Computed values

Task: estimate the r2SCAN+rVV10 shifted to the HSE06 gap result for RbLaSnS4 (space group P2_1/m, No. 11).
Answer: refractive index at long wavelengths 2.20, electronic permittivity 4.85, refractive index at 589 nm 2.31, birefringence at long wavelengths 0.095, birefringence at 589 nm 0.118 and Abbe number 15